| formula | space group | method | result |
|---|---|---|---|
| Fe₂NiTi₃ | P4/mmm, no. 123 | r2SCAN + SOC | Ni orbital moment for magnetization along the c axis 0.011 μ_B; m_orb(Ni) for M ∥ a 0.018 μ_B |
| K₂P₂Pd | Cmcm, no. 63 | r2SCAN+rVV10 | net magnetic moment μ 0.00 μ_B/atom |
| BiI₂PSr₄ | P2/m, no. 10 | r2SCAN+rVV10 | E_hull 29 meV per atom; cohesive energy (E_coh) 3.65 eV/atom; crystal density 4.71 g/cm3; energy of formation including the spin-orbit interaction -1.541 eV/atom |
| Cl₆LaLiPb | P3̄1c, no. 163 | r2SCAN+rVV10 | principal component of the electric field gradient at the lithium site -0.019 ×10²¹ V/m²; EFG asymmetry parameter η at the Li site 0.00; Li quadrupolar coupling magnitude 0.019 MHz; highest Li NQR frequency 0.009 MHz; principal component of the electric field gradient at the lead site 0.99 ×10²¹ V/m²; EFG asymmetry parameter η at the Pb site 0.00 |
| Br₆OsRb | R3̄m, no. 166 | r2SCAN+rVV10 | electron mass m* in the basal (ab) plane 5.6 m_e; conduction-band effective mass along c 7.3 m_e |
| CaO₂Y₂ | I4/mmm, no. 139 | DFT (r2SCAN) | V/N 26.3 A^3/atom |
| CuTi₄Zn₃ | P4/mmm, no. 123 | DFT (r2SCAN) | L* value 76; a* 2; colour coordinate b* -3; chroma in the CIE L*a*b* colour space 3 |
| Li₈Pb₃ | R3̄m, no. 166 | DFT (r2SCAN) | intrinsic resistivity at 300 K 22.0 micro-ohm cm |
| Ce₂F₄Se | R3̄m, no. 166 | hybrid DFT (HSE06) | maximum absolute site-projected moment within Ce spheres 0.95 μ_B |
| InSn2Br5 | I4/mcm | r2SCAN+rVV10 | E_hull 0.0 meV per atom; cohesive energy (E_coh) 2.94 eV/atom; crystal density 5.12 g/cm3; energy of formation including the spin-orbit interaction -0.804 eV/atom |
| C₁₂H₉N₃O₂S | P1̄, no. 2 | r2SCAN+rVV10 | mean C Bader volume 9.4 Å^3; mean H Bader volume 6.0 Å^3; mean O Bader volume 13.1 Å^3; mean N Bader volume 14.5 Å^3; mean S Bader volume 34.1 Å^3 |
| C₂₀H₁₃ClO₂S | P1̄, no. 2 | r2SCAN+rVV10 | DOS effective mass m_d* of the conduction band 7.4 m_e; effective conduction band density of states (300 K) 5e+20 cm⁻³; energy separation between the two lowest conduction bands 0.00 eV; effective mass (holes) 6.1 m_e; hole DOS effective mass 7.0 m_e; effective density of states in the valence band at 300 K 4.6e+20 cm⁻³ |